First-principles data

Task: estimate the r2SCAN+rVV10 result for C$_{13}$H$_{14}$Cl$_{2}$N$_{2}$Zn in P2$_{1}$/m.
Answer: VB1–VB2 splitting 0.00 eV

Q: What does r2SCAN give for Pb$_{2}$TmSbO$_{6}$ in R$\bar{3}$?
A: The VB1–VB2 splitting is 0.20 eV.

Task: estimate the r2SCAN result for Ba$_{2}$Ge in Fm$\bar{3}$m.
Answer: VB1–VB2 splitting 0.00 eV

Task: estimate the r2SCAN+rVV10 result for Cs$_{4}$KCuO$_{2}$S in P4/mmm.
Answer: VB1–VB2 splitting 0.00 eV

Task: estimate the r2SCAN+rVV10 result for BiSeI in Pnma.
Answer: VB1–VB2 splitting 0.00 eV

Q: What does r2SCAN+rVV10 give for TlDyTe$_{2}$ in R$\bar{3}$m?
A: The VB1–VB2 splitting is 0.91 eV.

Q: What does r2SCAN give for trigonal NaCaBiF₆ in #143?
A: The VB1–VB2 splitting is 1.48 eV.

Q: What does r2SCAN give for LuYS$_{3}$ in Cmcm?
A: The VB1–VB2 splitting is 0.34 eV.

Task: estimate the r2SCAN+rVV10 result for Rb$_{3}$AcBi$_{2}$S$_{6}$ in C2/m.
Answer: VB1–VB2 splitting 0.12 eV

Q: What does r2SCAN give for Bi4MgO9 in P2/c?
A: The VB1–VB2 splitting is 0.00 eV.

Q: What does r2SCAN+rVV10 give for RbBaYCl6 in P-31c?
A: The VB1–VB2 splitting is 0.00 eV.

Task: estimate the r2SCAN+rVV10 result for NaTlCeS$_{3}$ in P2$_{1}$/m.
Answer: VB1–VB2 splitting 0.06 eV

Q: What does r2SCAN+rVV10 give for Cs$_{2}$HoTmSe$_{4}$ in P2/m?
A: The VB1–VB2 splitting is 0.00 eV.

Task: estimate the r2SCAN+rVV10 result for C$_{6}$H$_{8}$N$_{4}$O$_{4}$ in Cc.
Answer: VB1–VB2 splitting 0.00 eV

Q: What does r2SCAN give for BaPb$_{2}$F$_{6}$ in C2/m?
A: The VB1–VB2 splitting is 0.24 eV.

Task: estimate the r2SCAN result for Sr$_{2}$(CN$_{2}$)ICl in Cm.
Answer: VB1–VB2 splitting 0.00 eV